{"compound": "tetragonal KLaTi2O6", "space_group": "P4/mmm", "method": "SevenNet-0+D3(BJ) (machine-learned potential)", "unit-cell volume [Å³]": 119.7, "number of atoms in the cell": 10}